{"formula": "SnIn4Zn", "sg": "P2_1/c, monoclinic", "xc": "r2SCAN", "unit-cell volume [Å³]": 611.0, "number of formula units Z": 4}
{"formula": "BaPtAl2", "sg": "Cmcm", "xc": "PET-OMat-S (machine-learned potential)", "cell volume V [Å³]": 393.9, "number of formula units Z": 4, "volume per atom [Å³]": 24.62}
{"formula": "AgNa2LiI4", "sg": "I-42m, tetragonal", "xc": "r2SCAN", "unit cell volume (16 atoms) [Å³]": 623.1}
{"formula": "Co2BaOS2", "sg": "Pmmn, orthorhombic", "xc": "r2SCAN", "volume of the unit cell (12 atoms) [Å³]": 243.8, "volume per atom [Å³]": 20.32}
{"formula": "MoNb2K2O9", "sg": "P1, triclinic", "xc": "r2SCAN", "unit cell volume [Å³]": 365.4, "number of formula units Z": 2}
{"formula": "Tl4CdSb4Se", "sg": "R3m, rhombohedral", "xc": "HSE06", "cell volume (hexagonal axes) [Å³]": 1069, "number of atoms in the cell": 30}
{"formula": "TiSnBa2O6", "sg": "Fm-3m, cubic", "xc": "PBEsol", "cell volume (40 atoms) [Å³]": 532.1, "volume per atom [Å³]": 13.30}
{"formula": "B2 CoTi", "sg": "Pm-3m", "xc": "SevenNet-l3i5 (machine-learned potential)", "cell volume (Z = 1) [Å³]": 26.40, "volume per atom [Å³]": 13.20}
{"formula": "LaAsS2", "sg": "Cm, monoclinic", "xc": "PET-MAD-S 1.6+D3(BJ) (machine-learned potential)", "unit-cell volume [Å³]": 479.9, "number of formula units Z": 4}
{"formula": "La2Ni4Zn3Ge3", "sg": "P6/mmm", "xc": "PET-OMat-S (machine-learned potential)", "volume of the conventional unit cell [Å³]": 200.7, "number of formula units Z": 1, "volume per atom [Å³]": 16.73}
{"formula": "CuV2CS2", "sg": "P3m1, trigonal", "xc": "TPSS", "cell volume V [Å³]": 76.70, "number of atoms in the cell": 6, "volume per atom [Å³]": 12.78}
{"formula": "Fe2EuB6", "sg": "Immm, orthorhombic", "xc": "r2SCAN", "volume of the conventional unit cell [Å³]": 163.3, "number of formula units Z": 2}
{"formula": "OsLa5Se4", "sg": "I4/m, tetragonal", "xc": "PBEsol", "unit cell volume [Å³]": 548.2, "number of atoms in the cell": 20}
{"formula": "Pb3S2Te", "sg": "Immm, orthorhombic", "xc": "LDA", "unit cell volume (Z = 2) [Å³]": 327.6, "volume per atom [Å³]": 27.30}
{"formula": "GaBiCdS4", "sg": "C2, monoclinic", "xc": "SevenNet-0 (machine-learned potential)", "conventional cell volume [Å³]": 379.4, "number of atoms in the cell": 14}
{"formula": "Zn2AuBaGe", "sg": "I4mm, tetragonal", "xc": "r2SCAN", "conventional cell volume (10 atoms) [Å³]": 220.2}